Simulation summary

compound; symmetry; method; result
tetragonal In₂SiTe; I4̄2d, no. 122; hybrid DFT (HSE06); total magnetic moment 0.00 μB/formula unit
triclinic AgHgI₂; P1̄, no. 2; HSE06+D3; net magnetic moment 0.00 μB per formula unit
tetragonal BaC₂; I4/mcm, no. 140; DFT (r2SCAN); total magnetic moment 0.00 μB per formula unit
monoclinic YCu₅S₄; P2/m, no. 10; DFT (PBE); magnetic moment 0.00 μB/formula unit